| formula | space group | system | theory | remark | result | lab value |
|---|---|---|---|---|---|---|
| YMoAlC | Pnma | - | r2SCAN | - | density 5.75 g/cm³; ΔE vs. competing phases 14 meV atom⁻¹; E_coh per atom 5.70 eV/atom; electronic DOS g(EF) 0.42 per eV per atom | - |
| amorphous Y66Zr18Si9Hf7 oxide | - | - | r2SCAN+rVV10 | a learned potential made the glass | density 5.30 g/cm³ | - |
| C₁₃H₉CoNO₅ | Imma | - | r2SCAN+rVV10 | - | density 1.71 g/cm³ | - |
| CaBe2Ge2-type BaPt₂As₂ | - | - | r2SCAN | - | density 10.68 g/cm³; ΔE vs. competing phases 72 meV atom⁻¹; E_coh per atom 4.67 eV/atom; electronic DOS g(EF) 0.61 per eV per atom | - |
| La27Ir17Zn | P1 | - | r2SCAN | - | density 9.72 g/cm³; ΔE vs. competing phases 20 meV atom⁻¹; E_coh per atom 5.79 eV/atom; electronic DOS g(EF) 0.79 per eV per atom | - |
| PbReF₆ | R-3m | - | HSE06 | - | density 7.401 g/cm³; mean nearest-neighbor separation 2.049 Å; a 7.354 Å; c-axis length 7.292 Å; average distance from the Pb site to its 12 nearest neighbors 2.790 Å | - |
| La(CN₂)F | Cmcm | - | r2SCAN+rVV10 | - | density 5.01 g/cm³; ΔE vs. competing phases -30 meV atom⁻¹; E_coh per atom 6.43 eV/atom | - |
| Si₀.₈₉Y₀.₁₁O₁.₉₄₅ glass | - | - | r2SCAN+rVV10 | a learned potential made the glass; the cells have voids | density 2.54 g/cm³ | - |
| Mo₃B₂ | P4/mbm | - | r2SCAN | - | density 9.05 g/cm³; ΔE vs. competing phases 21 meV atom⁻¹; E_coh per atom 6.25 eV/atom; electronic DOS g(EF) 0.47 per eV per atom | density = 9.071 g/cm³ (X-ray density) |
| Sc₄As₃Se | Cmmm | - | r2SCAN | - | density 4.91 g/cm³; ΔE vs. competing phases 1 meV atom⁻¹; E_coh per atom 5.10 eV/atom; electronic DOS g(EF) 0.24 per eV per atom | - |
| Au₃SbS₃ | R3c | - | r2SCAN | - | density 8.37 g/cm³; ΔE vs. competing phases 3 meV atom⁻¹; E_coh per atom 3.27 eV/atom | - |
| Ti₂AsTe₂ | R-3m | - | r2SCAN+rVV10 | - | density 6.14 g/cm³; ΔE vs. competing phases -4 meV atom⁻¹; E_coh per atom 4.52 eV/atom; electronic DOS g(EF) 0.45 per eV per atom | - |
| NiIrTaTe₂ | P6₃mc | - | r2SCAN+rVV10 | - | density 10.77 g/cm³; E_coh per atom 5.43 eV/atom; electronic DOS g(EF) 0.89 per eV per atom | - |
| Lu2NiO4 | Fd-3m | - | r2SCAN+U | - | density 8.33 g/cm³; ΔE vs. competing phases 239 meV atom⁻¹ | - |
| Ti₆AlSn | P2₁/m | non-spin-polarized | r2SCAN | - | density 5.22 g/cm³; E_coh per atom 4.68 eV/atom; electronic DOS g(EF) 0.515 per eV per atom | - |
| ZnVO3 | R-3 | - | r2SCAN | - | density 5.420 g/cm³; mean nearest-neighbor separation 1.888 Å; a 5.031 Å; c-axis length 27.56 Å; average distance from the V site to the atoms in its nearest-neighbour shell 1.912 Å | - |